| crystal | symmetry | theory | remark | result |
|---|---|---|---|---|
| SrPdF6 | R-3, No. 148 | r2SCAN | has imaginary modes | most imaginary phonon frequency -25 cm-1; highest phonon frequency 653 cm-1; highest longitudinal phonon frequency at gamma 653 cm-1 |
| Zn8S3SeTe4 | P3m1, No. 156 | PET-OMat-S (machine-learned potential) | - | lowest optical phonon at the zone centre (negative if imaginary) 20.39 cm⁻¹; mean lattice thermal conductivity at 300 K 5.242 W/(m K); lattice thermal conductivity across the c axis at 300 K 5.534 W/(m K); lattice thermal conductivity along the c axis at 300 K 4.659 W/(m K); mean lattice thermal conductivity at 300 K with a single isotope of each element 5.378 W/(m K) |